First-principles data

We ran rVV10 on ErSeBr (#59) (keeping the ErSeI lattice) and found that its maximum spin magnetic moment on a single atom is 2.780 Bohr magnetons.